Calculated properties

formula & space group & method & vibrationally corrected r²SCAN volume at room temperature [Å³/atom] \\
\hline
GeSi7 & No. 215 & r2SCAN, at 300 K with vibrations & 20.56 \\
Ti2Al4C5 & No. 166 & r2SCAN, at 300 K with vibrations & 11.06 \\
Ti2Ge & P63/mmc & r2SCAN+rVV10, at 300 K with vibrations & 15.65 \\